Simulation summary

Cs$_2$NdIO$_6$ in Fm-3m, cubic, gap: G0W0; the Bethe-Salpeter equation (on r2SCAN's bands, from G0W0's gap) (remark: 4f levels left out); calculated photon energy of the first bright exciton (counted from G0W0's gap): 4.34 eV